First-principles data

Task: estimate the r²SCAN result for MgSb2H2F14 (Pnma, No. 62).
Answer: EFG tensor eigenvalue V_zz for Mg -0.52 ×10²¹ V/m², Mg-site field-gradient asymmetry parameter 0.57, absolute value of eQV_zz/h at the magnesium nucleus 2.51 MHz, highest NQR transition frequency for Mg 0.712 MHz, EFG tensor eigenvalue V_zz for H 3.30 ×10²¹ V/m² and H-site field-gradient asymmetry parameter 0.01

Task: estimate the r²SCAN result for RbPtOsO6 (rubidium platinum osmium oxide) (Imma, No. 74).
Answer: EFG tensor eigenvalue V_zz for Rb -1.36 ×10²¹ V/m², Rb-site field-gradient asymmetry parameter 0.28, absolute value of eQV_zz/h at the rubidium nucleus 4.38 MHz and highest NQR transition frequency for Rb 2.22 MHz

Q: What does r²SCAN+rVV10 give for the La-Rh-Bi compound La6RhBi2 (P-62m, No. 189)?
A: The EFG tensor eigenvalue V_zz for Rh is 11.2 ×10²¹ V/m², the Rh-site field-gradient asymmetry parameter is 0.34, the EFG tensor eigenvalue V_zz for Bi is 4.15 ×10²¹ V/m², the Bi-site field-gradient asymmetry parameter is 0.96, the absolute value of eQV_zz/h at the bismuth nucleus is 42.4 MHz and the highest NQR transition frequency for Bi is 6.51 MHz.

Task: estimate the r²SCAN result for Nb2TeO8 (C2/m, No. 12).
Answer: EFG tensor eigenvalue V_zz for Nb 4.28 ×10²¹ V/m², Nb-site field-gradient asymmetry parameter 0.65, absolute value of eQV_zz/h at the niobium nucleus 33.1 MHz, highest NQR transition frequency for Nb 5.33 MHz, EFG tensor eigenvalue V_zz for Te -5.73 ×10²¹ V/m² and Te-site field-gradient asymmetry parameter 0.50

Q: What does r²SCAN give for the Sr-Ag-Al compound Sr3Ag9Al2 (Immm, No. 71)?
A: The EFG tensor eigenvalue V_zz for Al is 1.78 ×10²¹ V/m², the Al-site field-gradient asymmetry parameter is 0.99, the absolute value of eQV_zz/h at the aluminum nucleus is 6.31 MHz and the highest NQR transition frequency for Al is 1.67 MHz.

Task: estimate the r²SCAN result for BaAgC2O6 (C2/c, No. 15).
Answer: EFG tensor eigenvalue V_zz for C 2.84 ×10²¹ V/m² and C-site field-gradient asymmetry parameter 0.32

Q: What does r²SCAN give for CaRh2GaP (I4mm)?
A: The EFG tensor eigenvalue V_zz for Ga is 1.72 ×10²¹ V/m², the Ga-site field-gradient asymmetry parameter is 0.00, the absolute value of eQV_zz/h at the gallium nucleus is 7.11 MHz, the highest NQR transition frequency for Ga is 3.56 MHz, the EFG tensor eigenvalue V_zz for P is 1.68 ×10²¹ V/m² and the P-site field-gradient asymmetry parameter is 0.00.

Q: What does r²SCAN+rVV10 give for AlGaZnTe2Se2 (P1, No. 1)?
A: The EFG tensor eigenvalue V_zz for Zn is 0.50 ×10²¹ V/m², the Zn-site field-gradient asymmetry parameter is 0.29, the absolute value of eQV_zz/h at the zinc nucleus is 1.49 MHz, the highest NQR transition frequency for Zn is 0.438 MHz, the EFG tensor eigenvalue V_zz for Ga is -0.45 ×10²¹ V/m² and the Ga-site field-gradient asymmetry parameter is 0.16.

Q: What does r²SCAN give for the Ni-Pd-Pt-Cu compound NiPdPtCu (P4mm, No. 99)?
A: The EFG tensor eigenvalue V_zz for Ni is 4.26 ×10²¹ V/m², the Ni-site field-gradient asymmetry parameter is 0.00, the absolute value of eQV_zz/h at the nickel nucleus is 16.7 MHz, the highest NQR transition frequency for Ni is 8.34 MHz, the EFG tensor eigenvalue V_zz for Pd is 2.03 ×10²¹ V/m² and the Pd-site field-gradient asymmetry parameter is 0.00.

Task: estimate the r²SCAN result for ordered YMg0.5Zn0.5 (P4/mmm, No. 123).
Answer: EFG tensor eigenvalue V_zz for Y -0.02 ×10²¹ V/m², EFG tensor eigenvalue V_zz for Mg -0.14 ×10²¹ V/m², Mg-site field-gradient asymmetry parameter 0.00, absolute value of eQV_zz/h at the magnesium nucleus 0.674 MHz, highest NQR transition frequency for Mg 0.202 MHz and EFG tensor eigenvalue V_zz for Zn -0.34 ×10²¹ V/m²

Q: What does r²SCAN+rVV10 give for the Ba-Mg-Au-Bi compound Ba2MgAu3Bi4 (P-4m2, No. 115)?
A: The EFG tensor eigenvalue V_zz for Ba is 2.91 ×10²¹ V/m², the Ba-site field-gradient asymmetry parameter is 0.07, the absolute value of eQV_zz/h at the barium nucleus is 16.6 MHz, the highest NQR transition frequency for Ba is 8.32 MHz, the EFG tensor eigenvalue V_zz for Mg is -0.63 ×10²¹ V/m² and the Mg-site field-gradient asymmetry parameter is 0.00.

Q: What does r²SCAN+rVV10 give for GaPTeS3 (P1)?
A: The EFG tensor eigenvalue V_zz for Ga is 2.46 ×10²¹ V/m², the Ga-site field-gradient asymmetry parameter is 0.98, the absolute value of eQV_zz/h at the gallium nucleus is 10.2 MHz, the highest NQR transition frequency for Ga is 5.85 MHz, the EFG tensor eigenvalue V_zz for P is -1.74 ×10²¹ V/m² and the P-site field-gradient asymmetry parameter is 0.31.